TiBi2AlO6 (R3)
functional: MACE-MPA-0 (machine-learned potential)
unit cell volume (hexagonal axes, Z = 3): 361.7 Å³

Sc$_4$Mo$_2$Si$_3$C$_3$ (C2/c, no. 15)
functional: DFT-r2SCAN
cell volume: 701.8 Å³
number of atoms in the cell: 48
volume per atom: 14.62 Å³

Na$_2$HgBr$_3$Cl (Amm2, no. 38)
functional: DFT (LDA)
unit cell volume (14 atoms): 372.4 Å³

ReSSe (P$\bar{3}$m1, no. 164)
functional: PBE+D3(BJ)
volume of the conventional unit cell: 107.0 Å³
number of atoms in the cell: 6

Hf$_2$Ni$_7$ (C2/m, no. 12)
functional: DFT-PBE
cell volume: 231.1 Å³
number of atoms in the cell: 18

In$_8$SeS$_7$ (R3m, no. 160)
functional: r2SCAN+D3(BJ)
volume of the conventional unit cell (hexagonal axes): 1292 Å³
number of atoms in the cell: 48

AgMg6GaSe8 (F-43m)
functional: DFT-r2SCAN
unit cell volume: 1676 Å³
number of atoms in the cell: 64

CuPt-ordered InAlP$_2$ (R3m, no. 160)
functional: r2SCAN+D3(BJ)
volume of the unit cell (hexagonal axes): 272.8 Å³
number of atoms in the cell: 12